Li2SrCaSb2 [P-3m1, trigonal]
functional: r2SCAN+rVV10
electron effective mass in the ab plane: 0.32 mₑ
effective electron mass in the c direction: 0.91 mₑ

La6Rh3Zn [P2_1/m, monoclinic]
functional: r²SCAN
density of states at the Fermi energy: 0.80 per eV per atom

Er2C2Te [C2/c, monoclinic]
functional: HSE06
density: 8.36 g/cc
decomposition energy (negative if stable): 16 meV atom⁻¹

Ag2HgGeTe2S2 [Fmm2]
functional: HSE06 with spin–orbit coupling
intrinsic electrical conductivity in the c direction divided by the relaxation time at room temperature: 0.00025 ×10¹⁸ per Ω m s
intrinsic electrical conductivity in the c direction divided by the relaxation time at 600 K: 0.049 ×10¹⁸ per Ω m s
intrinsic electrical conductivity in the c direction divided by the relaxation time at 900 K: 0.34 ×10¹⁸ per Ω m s

In4Se3S [Pmn2_1, orthorhombic]
functional: r2SCAN+rVV10
average Bader volume of In: 28.4 Å³
average Bader volume of Se: 35.3 Å³
average Bader volume of S: 34.2 Å³

GaAl3N3P [Cm, monoclinic]
functional: RS-DDH
theoretical largest E_g near the Fermi energy: 1.288 eV
theoretical gap between the highest occupied and lowest unoccupied levels: 1.288 eV

Cs2AsBr5 [I4mm, tetragonal], neutral vacant bromine site (site 1 of 2), supercell of 32 atoms
functional: LDA
theoretical gap between the highest occupied and lowest unoccupied levels: 0.871 eV

La4PdPtN4 [Cmmm, orthorhombic]
functional: PBEsol
enthalpy of formation: -1.33 eV/atom